First-principles data

* tetragonal Li8Si (space group I4/mmm): DFT-PBEsol unit cell volume (18 atoms) 308.5 Å³, volume per atom 17.14 Å³
* WTa2S5Te (space group P3m1): r2SCAN+D3(BJ) unit cell volume 178.7 Å³, number of atoms in the cell 9, volume per atom 19.86 Å³